Computed values

When Al1 O3 Ti1 (#5) is calculated with r2SCAN+U, the total magnetic moment per atom is 0.00 μB/atom. We ran r2SCAN+rVV10 on CsRu(NH3)6(ClO4)2Cl2 (R-3) and found that its total magnetic moment per atom is 0.03 μB/atom. When O7 Re1 Y3 (#20) is calculated with r2SCAN, the total magnetic moment per atom is 0.00 μB/atom. We ran r2SCAN+U on Gd1 Li1 Mo2 O8 (#82) (remark: the magnetic order is undecided) and found that its total magnetic moment per atom is 0.58 μB/atom. We ran PBEsol on scacchite (MnCl2) (R-3m) (remark: in its own antiferromagnetic order) and found that its total magnetic moment per atom is 0.00 μB/atom. When double perovskite Ba2YbOsO6 is calculated with r2SCAN, the total magnetic moment per atom is 0.00 μB/atom. When Ba3 Mo2 O7 (#139) is calculated with HSEsol, the total magnetic moment per atom is 0.00 μB/atom. When chalcopyrite MgSiP2 is calculated with HSEsol, the total magnetic moment per atom is 0.00 μB/atom.